compound & symmetry & method & remark & result \\
\hline
MnRuF6 & R-3 & r2SCAN+U & - & unit cell volume (hexagonal axes) 316.8 Å³; number of atoms in the cell 24; volume per atom 13.20 Å³ \\
MgCu2SnTe4 & I-42m & hybrid DFT (HSE06) & - & unit cell volume 483.5 Å³; number of atoms in the cell 16; volume per atom 30.22 Å³ \\
HfNi$_{5}$ intermetallic & #65 & DFT (PBEsol) & - & unit cell volume (Z = 2) 141.3 Å³; volume per atom 11.78 Å³ \\
BrH$_{3}$LiN & #4 & MACE-MPA-0+D3(BJ) (machine-learned potential) & - & unit cell volume (12 atoms) 156.5 Å³; volume per atom 13.04 Å³ \\
K2Ca3Ge8 & C2/m & DFT (r2SCAN) & - & unit cell volume (26 atoms) 1337 Å³ \\
MnCoPt$_{2}$Ni$_{2}$ intermetallic & #10 & DFT (PBEsol) & - & unit cell volume 74.55 Å³; number of formula units Z 1; volume per atom 12.43 Å³ \\
Pd$_{6}$AlIn intermetallic & #225 & optB88-vdW & - & unit cell volume 506.0 Å³; number of formula units Z 4; volume per atom 15.81 Å³ \\
Si4B2As4O17 & Cm & r2SCAN+rVV10 & - & unit cell volume (54 atoms) 681.5 Å³ \\
B82-AlZr$_{2}$ & #194 & MACE-MPA-0 (machine-learned potential) & - & unit cell volume (Z = 2) 122.5 Å³ \\
Ge$_{2}$S$_{3}$Te & #156 & r2SCAN+rVV10 & - & unit cell volume 130.3 Å³; number of formula units Z 1 \\
sodium chloride NaCl & - & PET-OMat-S (machine-learned potential) & - & unit cell volume 184.7 Å³; number of formula units Z 4 \\
In7P2As4Sb & R3m & DFT (r2SCAN) & - & unit cell volume (hexagonal axes, 42 atoms) 1202 Å³; volume per atom 28.61 Å³ \\
cesium neodymium erbium sulfide Cs$_{3}$Nd$_{2}$ErS$_{6}$ & #12 & r2SCAN+rVV10 & - & unit cell volume (24 atoms) 717.4 Å³ \\
scandium aluminum nitride Sc$_{2}$AlN & #194 & MACE-MPA-0 (machine-learned potential) & - & unit cell volume 127.1 Å³; number of formula units Z 2 \\
zirconium tantalum germanide Zr$_{2}$Ta$_{3}$Ge$_{4}$ & #14 & DFT (r2SCAN) & - & unit cell volume (Z = 2) 313.1 Å³ \\
Cu3Au-type Au$_{3}$Pd & - & DFT (PBEsol) & - & unit cell volume (4 atoms) 66.27 Å³ \\
barium strontium copper antimonide Ba$_{3}$SrCu$_{4}$Sb$_{4}$ & #12 & DFT (r2SCAN) & - & unit cell volume (24 atoms) 683.2 Å³ \\
zirconium tantalum aluminum carbide ZrTaAlC & #156 & DFT (PBE) & - & unit cell volume 252.6 Å³; number of formula units Z 4; volume per atom 15.79 Å³ \\
tantalum zirconium telluride TaZr$_{2}$Te$_{6}$ & #164 & r2SCAN+D3(BJ) & - & unit cell volume 264.5 Å³; number of formula units Z 1 \\
O$_{7}$P$_{2}$Zr & #58 & DFT (r2SCAN) & - & unit cell volume 313.8 Å³; number of atoms in the cell 20 \\
rhodium technetium oxide RhTc$_{2}$O$_{6}$ & #162 & DFT (r2SCAN) & - & unit cell volume 92.61 Å³; number of atoms in the cell 9; volume per atom 10.29 Å³ \\
B$_{9}$CuIN$_{9}$ & #143 & r2SCAN+rVV10 & - & unit cell volume 221.6 Å³; number of formula units Z 1 \\
GeNa$_{2}$O$_{3}$ & #36 & DFT (PBEsol) & - & unit cell volume (Z = 4) 336.5 Å³ \\
Ni$_{5}$CuAl$_{4}$ intermetallic & #123 & BEEF-vdW & - & unit cell volume 120.6 Å³; number of formula units Z 1 \\
CdZnSSe & P3m1 & DFT (PBE) & - & unit cell volume 200.0 Å³; number of formula units Z 2 \\
AsKSe$_{2}$ & #9 & DFT (PBEsol) & - & unit cell volume (32 atoms) 980.2 Å³ \\
Bi5SiS4 & I4/m & HISS & - & unit cell volume 517.9 Å³; number of formula units Z 2 \\
inverse trirutile Cr$_{2}$O$_{6}$Te & - & DFT (PBE) & not the ground state & unit cell volume 193.2 Å³; number of atoms in the cell 18 \\
lanthanum silver silicide La$_{2}$AgSi & #11 & r2SCAN+rVV10 & - & unit cell volume 218.8 Å³; number of formula units Z 2 \\
O$_{2}$SeY$_{2}$ & #164 & DFT (PBE) & - & unit cell volume 87.55 Å³; number of formula units Z 1 \\
palladium bismuth arsenide Pd$_{4}$BiAs$_{3}$ & #44 & r2SCAN+rVV10 & - & unit cell volume 291.7 Å³; number of formula units Z 2 \\
AuGa$_{3}$ intermetallic & #223 & DFT (PBE) & - & unit cell volume 149.1 Å³; number of atoms in the cell 8 \\